First-principles data

HSE03 gives NaLiMgMn₃O₈ [#160] (remark: another spin order may be lower) a net moment per formula unit of 9.00 μB.
PBE gives CaTcO3 [Pnma] a net moment per formula unit of 0.00 μB.